According to r²SCAN+U, T′-Nd2CuO4 [I4/mmm] has a maximum atomic-sphere spin moment excluding 4f moments of 0.56 μ_B.

According to r²SCAN+U, Ba₂NdCu₂NbO₈ [P4/mmm] has a maximum atomic-sphere spin moment excluding 4f moments of 0.60 μ_B.

According to r2SCAN, Sm₃RuO₇ [Amm2] has a maximum atomic-sphere spin moment excluding 4f moments of 1.52 μ_B and an energy difference E_non-AM − EAM between the most stable non-altermagnetic and altermagnetic orders of -2.4 meV per magnetic atom.